Within DFT-r2SCAN, In2CaSe4 in Fd-3m is found to have a unit cell volume (Z = 8) of 1599 Å³ and a volume per atom of 28.55 Å³.